{"compound": "tetragonal LaPt2GaGe", "space_group": "P4/nmm", "method": "r²SCAN", "reflectivity at 450 nm [%]": 43, "reflectivity at 550 nm [%]": 44, "reflectivity at 633 nm [%]": 51, "reflectivity at 650 nm [%]": 51}